First-principles data

Formula	Space group	System	Method	Result
tetragonal La5Ca	P4/mmm, no. 123	(1 1 0) surface, t_film = 5.1 Å	HSEsol	E_vac − E_F 2.7 eV
orthorhombic Sn3GaBa2	Pmm2, no. 25	-	DFT (r2SCAN)	ρ × λ (worst axis) 42.6 ×10⁻¹⁶ Ω m²
triclinic MnZnP2O7	P-1, no. 2	-	r²SCAN+U	average Bader volume of Zn 9.1 Å³; average Bader volume of Mn 10.7 Å³; average Bader volume of P 2.7 Å³; average Bader volume of O 13.8 Å³
orthorhombic Ir4FeY2B4	Fmmm, no. 69	-	DFT (r2SCAN)	absorptive part of the interband relative permittivity at 0.5 eV 20; absorptive part of the interband relative permittivity at 0.75 eV 15; absorptive part of the interband relative permittivity at 1 eV 27; absorptive part of the interband relative permittivity at 1.25 eV 22; absorptive part of the interband relative permittivity at 1.5 eV 26; absorptive part of the interband relative permittivity at 2 eV 24
orthorhombic TiZrAl4O10	Amm2, no. 38	-	DFT (r2SCAN)	CBM effective mass 3.96 m_e
tetragonal AlHg2CuTe4	I-4, no. 82	temperature: 300	r²SCAN+rVV10	c-axis lattice thermal conductivity at 300 K from the Boltzmann transport equation with r2SCAN 1.20 W/(m K)
trigonal PtAgIO6	P-31c, no. 163	-	DFT (r2SCAN)	energy separation ΔE to the next valence band 0.00 eV
Cd3ZnTe4	I-42m	interstitial H	the study of a defect (r²SCAN+rVV10, against HSE06's band edges)	energy of formation of the defect with the Fermi energy at the gap centre, in the growth limit that favours it 1.95 eV
tetragonal ordered Cd0.5Zn0.5Te	P-4m2, no. 115	-	DFT (LDA)	calculated energy band gap 0.6 eV
tetragonal Pd3Co	I4/mmm, no. 139	-	DFT (r2SCAN)	occupation n_3d per Co atom 7.5; E_F-referenced center of mass of the occupied Co 3d partial DOS -2.89 eV; occupation n_4d per Pd atom 9.3; E_F-referenced center of mass of the occupied Pd 4d partial DOS -2.83 eV
tetragonal WCrSr2O6	I4/mmm, no. 139	-	r²SCAN+U	NN W–O separation 1.90 Å; NN Cr–O separation 1.96 Å; NN Sr–O separation 2.77 Å
Ccce AuSn4(001) on Cmcm CsCuO(110)	-	-	r²SCAN+rVV10	shortest nearest-neighbour distance across the interface 3.66 Å; interface dipole (ID) 2.57 eV